Calculated properties

Q: What does PET-OMat-S (machine-learned potential) give for Li₂Mg [Cmcm]?
A: The unit cell volume is 244.1 Å³, the number of formula units Z is 4 and the volume per atom is 20.34 Å³.

Q: What does PBE+U give for LiCdNi₂F₇ [Imma]?
A: The unit cell volume (Z = 4) is 536.4 Å³.